Simulation summary

When RbICl [I4/mmm, tetragonal] is calculated with GGA-PBE, the conventional cell volume is 672.2 Å³ and the number of atoms in the cell is 12.